MgCd3O4(210) (P-43m, No. 215), terminated by a half-occupied layer of MgCd, with O beneath, from the bulk band edges by r²SCAN -> surface ionization energy 5.62 eV
SnS(010) (P2_12_12_1, No. 19), terminated by a half-occupied layer of Sn, with Sn beneath, from the bulk band edges by HSE06 -> surface ionization energy 5.24 eV; vs measured: SnS (Pnma): surface ionisation energy 4.71 eV (single crystal, 300 K, XPS)
HfSSe, sheet, on the lattice of TaSSe by r2SCAN+rVV10 -> ionization energy 6.28 eV
RbK3Li12Si4O16(130) (I4/m, No. 87) by r²SCAN -> surface ionization energy 3.95 eV